First-principles data

crystal	symmetry	method	result
BaAuGa3	Cmcm	r2SCAN meta-GGA	free-carrier plasma frequency 4.95 eV; Fermi-surface rms average of vF 7.99 ×10⁵ m/s; ρλ 16.9 ×10⁻¹⁶ Ω m²; minimum plasma energy ħω_p 4.34 eV; Drude plasma energy (maximum over directions) 5.53 eV; electrical resistivity times electron mean free path (ρ·λ) for transport along the best axis 13.8 ×10⁻¹⁶ Ω m²
Mg2IrIn3	P63/mmc	r2SCAN meta-GGA	free-carrier plasma frequency 4.87 eV; Fermi-surface rms average of vF 7.01 ×10⁵ m/s; ρλ 15.3 ×10⁻¹⁶ Ω m²; minimum plasma energy ħω_p 4.80 eV; Drude plasma energy (maximum over directions) 5.01 eV; electrical resistivity times electron mean free path (ρ·λ) for transport along the best axis 14.8 ×10⁻¹⁶ Ω m²
Nb4CoGa	P4/mcc	r2SCAN meta-GGA	free-carrier plasma frequency 2.52 eV; Fermi-surface rms average of vF 2.13 ×10⁵ m/s; ρλ 19.0 ×10⁻¹⁶ Ω m²; minimum plasma energy ħω_p 2.44 eV; Drude plasma energy (maximum over directions) 2.56 eV; electrical resistivity times electron mean free path (ρ·λ) for transport along the best axis 18.8 ×10⁻¹⁶ Ω m²
Mg3Ir2Si	Fd-3m	r2SCAN meta-GGA	free-carrier plasma frequency 2.89 eV; Fermi-surface rms average of vF 4.35 ×10⁵ m/s; ρλ 26.4 ×10⁻¹⁶ Ω m²
MgAg2Au6	C2/m	r2SCAN meta-GGA	free-carrier plasma frequency 7.79 eV; Fermi-surface rms average of vF 12.6 ×10⁵ m/s; ρλ 10.5 ×10⁻¹⁶ Ω m²; minimum plasma energy ħω_p 7.65 eV; Drude plasma energy (maximum over directions) 7.88 eV; electrical resistivity times electron mean free path (ρ·λ) for transport along the best axis 10.3 ×10⁻¹⁶ Ω m²
Co2PdPtGe2	P4mm	r2SCAN meta-GGA	free-carrier plasma frequency 1.67 eV; Fermi-surface rms average of vF 2.34 ×10⁵ m/s; ρλ 47.1 ×10⁻¹⁶ Ω m²; minimum plasma energy ħω_p 1.52 eV; Drude plasma energy (maximum over directions) 1.73 eV; electrical resistivity times electron mean free path (ρ·λ) for transport along the best axis 45.0 ×10⁻¹⁶ Ω m²
Zr2Zn2In	P4/mbm	r2SCAN meta-GGA	free-carrier plasma frequency 2.66 eV; Fermi-surface rms average of vF 3.44 ×10⁵ m/s; ρλ 25.4 ×10⁻¹⁶ Ω m²; minimum plasma energy ħω_p 2.33 eV; Drude plasma energy (maximum over directions) 3.21 eV; electrical resistivity times electron mean free path (ρ·λ) for transport along the best axis 17.2 ×10⁻¹⁶ Ω m²
ScFe4P12	Im-3	r2SCAN meta-GGA	free-carrier plasma frequency 1.60 eV; Fermi-surface rms average of vF 1.73 ×10⁵ m/s; ρλ 39.0 ×10⁻¹⁶ Ω m²
Au2In3Al	P-4m2	r2SCAN meta-GGA	free-carrier plasma frequency 7.41 eV; Fermi-surface rms average of vF 12.4 ×10⁵ m/s; ρλ 11.8 ×10⁻¹⁶ Ω m²; minimum plasma energy ħω_p 7.26 eV; Drude plasma energy (maximum over directions) 7.48 eV; electrical resistivity times electron mean free path (ρ·λ) for transport along the best axis 11.5 ×10⁻¹⁶ Ω m²
anti-Th3P4-type La4Sb3	-	r2SCAN+rVV10	free-carrier plasma frequency 2.07 eV; Fermi-surface rms average of vF 2.15 ×10⁵ m/s; ρλ 25.8 ×10⁻¹⁶ Ω m²
ZrNb2C2	Immm	r2SCAN meta-GGA	free-carrier plasma frequency 4.06 eV; Fermi-surface rms average of vF 5.56 ×10⁵ m/s; ρλ 17.4 ×10⁻¹⁶ Ω m²; minimum plasma energy ħω_p 2.50 eV; Drude plasma energy (maximum over directions) 4.85 eV; electrical resistivity times electron mean free path (ρ·λ) for transport along the best axis 13.6 ×10⁻¹⁶ Ω m²
MnAsTe4	P2/m	r2SCAN+rVV10	free-carrier plasma frequency 2.98 eV; Fermi-surface rms average of vF 4.20 ×10⁵ m/s; ρλ 25.2 ×10⁻¹⁶ Ω m²; minimum plasma energy ħω_p 2.63 eV; Drude plasma energy (maximum over directions) 3.40 eV; electrical resistivity times electron mean free path (ρ·λ) for transport along the best axis 20.1 ×10⁻¹⁶ Ω m²
Sc4NiRh2Ag	R-3m	r2SCAN meta-GGA	free-carrier plasma frequency 4.83 eV; Fermi-surface rms average of vF 5.08 ×10⁵ m/s; ρλ 11.1 ×10⁻¹⁶ Ω m²; minimum plasma energy ħω_p 4.83 eV; Drude plasma energy (maximum over directions) 4.84 eV; electrical resistivity times electron mean free path (ρ·λ) for transport along the best axis 11.1 ×10⁻¹⁶ Ω m²
In3Ga7Sn2	P2/m	r2SCAN meta-GGA	free-carrier plasma frequency 7.15 eV; Fermi-surface rms average of vF 10.2 ×10⁵ m/s; ρλ 10.3 ×10⁻¹⁶ Ω m²; minimum plasma energy ħω_p 6.79 eV; Drude plasma energy (maximum over directions) 7.37 eV; electrical resistivity times electron mean free path (ρ·λ) for transport along the best axis 9.79 ×10⁻¹⁶ Ω m²
Sr2Pt3AuZn4	P-4m2	r2SCAN meta-GGA	free-carrier plasma frequency 4.45 eV; Fermi-surface rms average of vF 6.69 ×10⁵ m/s; ρλ 17.5 ×10⁻¹⁶ Ω m²; minimum plasma energy ħω_p 3.12 eV; Drude plasma energy (maximum over directions) 4.98 eV; electrical resistivity times electron mean free path (ρ·λ) for transport along the best axis 14.2 ×10⁻¹⁶ Ω m²
Mg3HfFe8	R3m	r2SCAN meta-GGA	free-carrier plasma frequency 3.74 eV; Fermi-surface rms average of vF 3.31 ×10⁵ m/s; ρλ 16.2 ×10⁻¹⁶ Ω m²; minimum plasma energy ħω_p 3.59 eV; Drude plasma energy (maximum over directions) 3.82 eV; electrical resistivity times electron mean free path (ρ·λ) for transport along the best axis 16.1 ×10⁻¹⁶ Ω m²
BaMg4Zn2	Cmmm	r2SCAN meta-GGA	free-carrier plasma frequency 5.49 eV; Fermi-surface rms average of vF 7.05 ×10⁵ m/s; ρλ 12.2 ×10⁻¹⁶ Ω m²; minimum plasma energy ħω_p 4.83 eV; Drude plasma energy (maximum over directions) 5.92 eV; electrical resistivity times electron mean free path (ρ·λ) for transport along the best axis 10.4 ×10⁻¹⁶ Ω m²
Ga3Sn	Fm-3m	r2SCAN meta-GGA	free-carrier plasma frequency 11.20 eV; Fermi-surface rms average of vF 15.2 ×10⁵ m/s; ρλ 6.18 ×10⁻¹⁶ Ω m²
Mg2AgIn	Pmm2	r2SCAN meta-GGA	free-carrier plasma frequency 6.56 eV; Fermi-surface rms average of vF 10.9 ×10⁵ m/s; ρλ 13.1 ×10⁻¹⁶ Ω m²; minimum plasma energy ħω_p 5.94 eV; Drude plasma energy (maximum over directions) 7.21 eV; electrical resistivity times electron mean free path (ρ·λ) for transport along the best axis 11.6 ×10⁻¹⁶ Ω m²
Ca2YPt	P4mm	r2SCAN meta-GGA	free-carrier plasma frequency 3.60 eV; Fermi-surface rms average of vF 5.02 ×10⁵ m/s; ρλ 20.6 ×10⁻¹⁶ Ω m²; minimum plasma energy ħω_p 3.48 eV; Drude plasma energy (maximum over directions) 3.83 eV; electrical resistivity times electron mean free path (ρ·λ) for transport along the best axis 20.5 ×10⁻¹⁶ Ω m²
Cu3Ga7	Im-3m	r2SCAN meta-GGA	free-carrier plasma frequency 5.85 eV; Fermi-surface rms average of vF 8.45 ×10⁵ m/s; ρλ 12.8 ×10⁻¹⁶ Ω m²
HfZr2TiN	P4/mmm	r2SCAN meta-GGA	free-carrier plasma frequency 4.33 eV; Fermi-surface rms average of vF 3.49 ×10⁵ m/s; ρλ 9.88 ×10⁻¹⁶ Ω m²; minimum plasma energy ħω_p 3.82 eV; Drude plasma energy (maximum over directions) 4.57 eV; electrical resistivity times electron mean free path (ρ·λ) for transport along the best axis 8.81 ×10⁻¹⁶ Ω m²
Nb2V5W2	P-1	r2SCAN meta-GGA	free-carrier plasma frequency 3.96 eV; Fermi-surface rms average of vF 2.98 ×10⁵ m/s; ρλ 10.3 ×10⁻¹⁶ Ω m²; minimum plasma energy ħω_p 3.49 eV; Drude plasma energy (maximum over directions) 4.42 eV; electrical resistivity times electron mean free path (ρ·λ) for transport along the best axis 8.40 ×10⁻¹⁶ Ω m²
SrIrIn2Ga2	Pmma	r2SCAN meta-GGA	free-carrier plasma frequency 3.34 eV; Fermi-surface rms average of vF 6.39 ×10⁵ m/s; ρλ 30.2 ×10⁻¹⁶ Ω m²; minimum plasma energy ħω_p 2.76 eV; Drude plasma energy (maximum over directions) 4.14 eV; electrical resistivity times electron mean free path (ρ·λ) for transport along the best axis 20.0 ×10⁻¹⁶ Ω m²
CrCo2Ru	P4/mmm	r2SCAN meta-GGA	free-carrier plasma frequency 4.37 eV; Fermi-surface rms average of vF 3.55 ×10⁵ m/s; ρλ 10.1 ×10⁻¹⁶ Ω m²; minimum plasma energy ħω_p 4.16 eV; Drude plasma energy (maximum over directions) 4.77 eV; electrical resistivity times electron mean free path (ρ·λ) for transport along the best axis 8.30 ×10⁻¹⁶ Ω m²
Y4NiGa12	Im-3m	r2SCAN meta-GGA	free-carrier plasma frequency 3.42 eV; Fermi-surface rms average of vF 6.36 ×10⁵ m/s; ρλ 28.7 ×10⁻¹⁶ Ω m²
Ca2RhGe2	C2/m	r2SCAN meta-GGA	free-carrier plasma frequency 2.85 eV; Fermi-surface rms average of vF 4.20 ×10⁵ m/s; ρλ 27.0 ×10⁻¹⁶ Ω m²; minimum plasma energy ħω_p 1.80 eV; Drude plasma energy (maximum over directions) 4.00 eV; electrical resistivity times electron mean free path (ρ·λ) for transport along the best axis 14.1 ×10⁻¹⁶ Ω m²
Y3Mg2Au3	P63/mcm	r2SCAN meta-GGA	free-carrier plasma frequency 2.66 eV; Fermi-surface rms average of vF 3.10 ×10⁵ m/s; ρλ 23.4 ×10⁻¹⁶ Ω m²; minimum plasma energy ħω_p 2.60 eV; Drude plasma energy (maximum over directions) 2.78 eV; electrical resistivity times electron mean free path (ρ·λ) for transport along the best axis 18.9 ×10⁻¹⁶ Ω m²
CaC6	P63/mmc	r2SCAN meta-GGA	free-carrier plasma frequency 5.91 eV; Fermi-surface rms average of vF 8.14 ×10⁵ m/s; ρλ 12.0 ×10⁻¹⁶ Ω m²; minimum plasma energy ħω_p 3.51 eV; Drude plasma energy (maximum over directions) 6.80 eV; electrical resistivity times electron mean free path (ρ·λ) for transport along the best axis 9.24 ×10⁻¹⁶ Ω m²
YZrP2	P4/mmm	r2SCAN meta-GGA	free-carrier plasma frequency 5.08 eV; Fermi-surface rms average of vF 7.88 ×10⁵ m/s; ρλ 15.3 ×10⁻¹⁶ Ω m²; minimum plasma energy ħω_p 4.92 eV; Drude plasma energy (maximum over directions) 5.39 eV; electrical resistivity times electron mean free path (ρ·λ) for transport along the best axis 13.9 ×10⁻¹⁶ Ω m²
La6CuAg	I4/mmm	r2SCAN meta-GGA	free-carrier plasma frequency 3.19 eV; Fermi-surface rms average of vF 3.68 ×10⁵ m/s; ρλ 19.2 ×10⁻¹⁶ Ω m²; minimum plasma energy ħω_p 1.14 eV; Drude plasma energy (maximum over directions) 3.83 eV; electrical resistivity times electron mean free path (ρ·λ) for transport along the best axis 13.6 ×10⁻¹⁶ Ω m²
RhZnSn	P4/nmm	r2SCAN meta-GGA	free-carrier plasma frequency 5.84 eV; Fermi-surface rms average of vF 7.35 ×10⁵ m/s; ρλ 11.0 ×10⁻¹⁶ Ω m²; minimum plasma energy ħω_p 5.49 eV; Drude plasma energy (maximum over directions) 6.02 eV; electrical resistivity times electron mean free path (ρ·λ) for transport along the best axis 10.4 ×10⁻¹⁶ Ω m²